Simulation summary

DFT (r2SCAN) predicts that ZrTiMn2Co2 (Pc) (remark: doubtful; another spin order may be lower) has a net magnetic moment per formula unit of 5.25 μB.

r²SCAN+D4 predicts that GaBCH3F3 (P-3m1) has a net magnetic moment per formula unit of 0.00 μB.

hybrid DFT (HSE06) gives FeC2N2S2 (P-1) a net magnetic moment per formula unit of 0.00 μB.

r²SCAN+rVV10 predicts that LaLuAl4 (R-3m) has a net magnetic moment per formula unit of 0.00 μB.

DFT (r2SCAN) gives BaLa4Ti4O15 (P-3c1) a net magnetic moment per formula unit of 0.00 μB.

DFT (r2SCAN) predicts that LiAlSnTa2WO12 (P-421m) has a net magnetic moment per formula unit of 0.00 μB.

DFT (PBE) gives Fe2Ti4Ge5 (Ibam) a net magnetic moment per formula unit of 0.00 μB.

r²SCAN+rVV10 gives barium hexafluorostannate (R-3m) a net magnetic moment per formula unit of 0.00 μB.